First-principles data

| Formula | Symmetry | Method | Remark | Result |
|---|---|---|---|---|
| barium vanadium sulfide BaVS₃ | C222₁ | MACE-MPA-0 (machine-learned potential) | - | volume of the conventional unit cell (Z = 4) 441.2 Å³ |
| cadmium cobalt telluride CdCoTe₂ | R3m | LDA | not the ground state | unit cell volume (hexagonal axes, 12 atoms) 321.2 Å³; volume per atom 26.77 Å³ |
| rubidium copper iodide Rb₃CuI₂ | Immm | LDA | - | unit cell volume 519.5 Å³; number of formula units Z 2 |
| ordered Hf₀.₅Ti₀.₅Ni₃ | P6₃/mmc | r2SCAN | - | unit-cell volume 192.0 Å³; number of atoms in the cell 16; volume per atom 12.00 Å³ |
| indium aluminum antimonide In₂AlSb₃ | I-4m2 | LDA | - | unit cell volume (12 atoms) 383.6 Å³; volume per atom 31.97 Å³ |
| lead sulfide PbS₂ | P4₂/mnm | r2SCAN | - | cell volume 159.9 Å³; number of atoms in the cell 6; volume per atom 26.65 Å³ |
| thallium copper beryllium fluoride Tl₂CuBeF₆ | P-1 | r2SCAN | - | unit cell volume 308.8 Å³; number of atoms in the cell 20; volume per atom 15.44 Å³ |
| PdPt | R-3m | PET-OMat-S (machine-learned potential) | - | unit cell volume (hexagonal axes, Z = 6) 185.0 Å³ |